First-principles data

Crystal & Space group & Functional & E_form of a 5 nm particle from MLFF-relaxed slabs not re-relaxed in DFT [eV/atom] \\
\hline
Zr5Bi6Se16 & C2/m, no. 12 & rev-vdW-DF2, with faces that a learned potential relaxed and DFT didn't & -0.748 \\
ZrMoP & P-62m & r2SCAN, with faces that a learned potential relaxed and DFT didn't & -0.741 \\